Measurements on GeO2 (rutile, P42/mnm) find an optical gap of 5.35 eV (direct-allowed transition).
Task: estimate the DD-RSH-CAM result for α-cristobalite GeO2 in P41212.
Answer: calculated E_gap 7.91 eV

Q: What does r2SCAN give for TaMnRuSn in F-43m?
A: The G is 126 GPa, the modulus of elasticity is 320 GPa, the transverse contraction ratio is 0.27, the crystal density is 12.5 g cm⁻³, the bulk modulus −V(∂P/∂V) is 236 GPa and the A^U is 0.00.

Task: estimate the BEEF-vdW result for NiAs-type IrSn in P6_3/mmc.
Answer: lowest zone-center optical phonon frequency (negative if imaginary) 94.28 cm-1

Task: estimate the r²SCAN+rVV10 result for Te5Br2 in C2/c.
Answer: cell volume per atom 34.4 A^3/atom